DFT results

| Compound | Symmetry | Method | Result |
|---|---|---|---|
| AuPd14Mn | P4/mmm, tetragonal | DFT (r2SCAN) | bare plasma frequency ωpl 4.77 eV; vF,rms 3.47 ×10⁵ m/s; product of resistivity and mean free path 9.92 ×10⁻¹⁶ Ω m²; minimum unscreened plasma frequency 4.28 eV; maximum plasma energy ħω_p 4.99 eV; resistivity × MFP along the best axis 9.23 ×10⁻¹⁶ Ω m² |
| NiPbTl2O6 | C2, monoclinic | r²SCAN+U | density of electronic states at εF 0.036 per eV per atom |